- hexagonal La3Pt2NiSn3 [P-62m, hexagonal]: DFT-PBEsol cell volume V (9 atoms) 203.3 Å³, volume per atom 22.59 Å³
- Ag2Hg(CN)2Br2 [P4mm]: r²SCAN+rVV10 unit cell volume (Z = 1) 229.3 Å³, volume per atom 25.48 Å³
- orthorhombic MgZn2S2Se [Imm2, orthorhombic]: DFT-PBEsol unit cell volume 256.2 Å³, number of formula units Z 2, volume per atom 21.35 Å³
- triclinic (H3O)C2O2Cl3·5H2O [P-1, triclinic]: r²SCAN+rVV10 unit cell volume 527.8 Å³, number of atoms in the cell 52, volume per atom 10.15 Å³
- hexagonal silver cobalt oxide [P6_3/mmc, hexagonal]: r²SCAN+U conventional cell volume (Z = 4) 174.4 Å³
- monoclinic Pt3NiGeSi3 [Pm, monoclinic]: MACE-MPA-0 (machine-learned potential) unit cell volume 119.6 Å³, number of atoms in the cell 8, volume per atom 14.95 Å³
- La3B2N4 [Immm]: r²SCANh volume of the unit cell 255.4 Å³, number of formula units Z 2
- rhombohedral nickel carbonate [R-3c, rhombohedral]: PBE+U (remark: not the ground state) cell volume (hexagonal axes) 280.4 Å³, number of formula units Z 6
- orthorhombic MnFe2Pd4Ni5 [Pmm2, orthorhombic]: SevenNet-l3i5 (machine-learned potential) unit-cell volume 152.0 Å³, number of atoms in the cell 12
- tetragonal LaFe2Ga2B [P4/mmm, tetragonal]: DFT (r2SCAN) unit cell volume 94.62 Å³, number of formula units Z 1
- cubic silver [Fm-3m, cubic]: PET-OMat-S (machine-learned potential) conventional cell volume (4 atoms) 71.45 Å³
- beta-dimolybdenum nitride: DFT-PBEsol unit cell volume 141.4 Å³, number of formula units Z 4
- MoTeSe [P63mc]: rev-vdW-DF2 unit cell volume 137.4 Å³, number of formula units Z 2, volume per atom 22.91 Å³
- C14 Laves phase TiFe2: DFT-PBE cell volume 152.9 Å³, number of formula units Z 4
- Ag6AsPS8 [Pm]: DFT-PBEsol volume of the unit cell (16 atoms) 338.9 Å³, volume per atom 21.18 Å³
- trigonal InGaAs2 [P3m1, trigonal]: vdW-DF-cx unit cell volume 210.9 Å³, number of formula units Z 2
- tetragonal CdSn4Se5 [I4/mmm, tetragonal]: DFT (r2SCAN) cell volume 535.1 Å³, number of formula units Z 2
- Fe2Si3 [P-4c2]: DFT-PBEsol cell volume (Z = 4) 233.1 Å³
- cubic ordered Si0.625Ge0.375 [P-43m, cubic]: WC cell volume V (8 atoms) 171.4 Å³, volume per atom 21.42 Å³
- In3PAs2 [I-4m2]: optB88-vdW unit-cell volume 340.3 Å³, number of formula units Z 2, volume per atom 28.36 Å³
- orthorhombic Y6Co2Ga [Immm, orthorhombic]: DFT (r2SCAN) conventional cell volume (36 atoms) 895.3 Å³
- Cd2Pb3Se2Te3 [Cm]: revPBE (remark: doubtful: it relaxed to a cell whose proportions differ from the given one's by over 8%) volume of the conventional unit cell (20 atoms) 807.4 Å³
- rhombohedral BaCaCu [R-3m, rhombohedral]: DFT (r2SCAN) volume of the conventional unit cell (hexagonal axes, Z = 6) 680.9 Å³, volume per atom 37.83 Å³
- cubic LiAg3I4 [P-43m, cubic]: PET-OMAD-S (machine-learned potential) unit cell volume (Z = 1) 266.1 Å³
- monoclinic ordered Hf0.75Zr0.25PdGe [Cm, monoclinic]: DFT (r2SCAN) unit cell volume 420.4 Å³, number of atoms in the cell 24, volume per atom 17.52 Å³
- hexagonal Ru2Co3Al5 [P-6m2, hexagonal]: PET-OMat-S (machine-learned potential) cell volume V (10 atoms) 138.5 Å³, volume per atom 13.85 Å³
- trigonal FeHfI6 [P-31c, trigonal]: r²SCAN+rVV10 cell volume V (16 atoms) 583.4 Å³
- orthorhombic LiSrP [Cmcm, orthorhombic]: DFT (LDA) unit cell volume (12 atoms) 250.8 Å³
- rhombohedral silver gallium sulfide [R3m, rhombohedral]: MACE-MPA-0 (machine-learned potential) volume of the conventional unit cell (hexagonal axes, Z = 3) 235.1 Å³
- trigonal NaTi2O3 [P-3m1, trigonal]: DFT (r2SCAN) unit cell volume 62.22 Å³, number of formula units Z 1
- monoclinic KCeRhS3 [P2_1/m, monoclinic]: r²SCAN+rVV10 cell volume (Z = 2) 302.5 Å³
- tetragonal Mg4SiGe [P4/mmm, tetragonal]: WC unit cell volume 129.5 Å³, number of formula units Z 1, volume per atom 21.58 Å³